Compound & Space group & Theory & Result \\
\hline
YAl2BN4 & P2/m, No. 10 & PBEsol & cell volume V (Z = 1) 76.76 Å³; volume per atom 9.595 Å³ \\
MgTi2O5 & C2/m, No. 12 & r2SCAN & unit cell volume (Z = 2) 172.8 Å³; volume per atom 10.80 Å³ \\